6H-perovskite Ba₃ZnIr₂O₉, Ir-193 Mossbauer data
functional: r²SCAN
δ_IS (Ir, rel. to Ir metal): -0.09 mm/s

Mg₃MnIr₂ (Fd3̄m), Ir-193 Mossbauer data
functional: r²SCAN
δ_IS (Ir, rel. to Ir metal): 0.74 mm/s

Y₅Ir₄Si₁₀ (P4/mbm), Ir-193 Mossbauer data
functional: r²SCAN
δ_IS (Ir, rel. to Ir metal): 0.49 mm/s

CeRhIrGe2 (P4/nmm), 193Ir Mössbauer spectrum
functional: r²SCAN
δ_IS (Ir, rel. to Ir metal): 0.77 mm/s

RhIrO₄ (I4₁md), Ir-193 Mossbauer data
functional: r²SCAN
δ_IS (Ir, rel. to Ir metal): -0.56 mm/s

ScIr₄Zn₈ (I4/mmm), Ir-193 Mossbauer data
functional: r²SCAN
δ_IS (Ir, rel. to Ir metal): -0.35 mm/s